First-principles data

With PBE, we obtain for YPt₂Sn (No. 194) a density ρ of 12.07 g/cm^3, a formation energy with respect to competing phases of -30 meV per atom, a cohesive energy of the solid of 5.61 eV/atom and a density of states at the Fermi level of 0.48 per eV per atom.

With r2SCAN, we obtain for UPtAs (No. 194) a density ρ of 13.36 g/cm^3, a formation energy with respect to competing phases of -7 meV per atom, a cohesive energy of the solid of 5.67 eV/atom and a density of states at the Fermi level of 0.53 per eV per atom.

With r²SCAN+rVV10, we obtain for Cs₂ZnCl₂F₂ (No. 62) a density ρ of 3.88 g/cm^3 and a cohesive energy of the solid of 3.51 eV/atom.

Calculations on RbGdTe4 (P4/nbm) with r²SCAN+rVV10 yield a density ρ of 5.89 g/cm^3, a formation energy with respect to competing phases of -11 meV per atom and a cohesive energy of the solid of 3.63 eV/atom.